Simulation summary

Task: estimate the r²SCAN result for dysprosium aluminate perovskite.
Answer: equilibrium crystal shape (ECS) elongation 1.067, flatness of the equilibrium crystal shape 1.02, Wulff area fraction of the main facet family 52 %, area-weighted mean surface energy from the Wulff construction 1.75 J/m2, nanoparticle formation energy (size 5 nm) -3.529 eV per atom and particle sphericity from the Wulff construction 0.94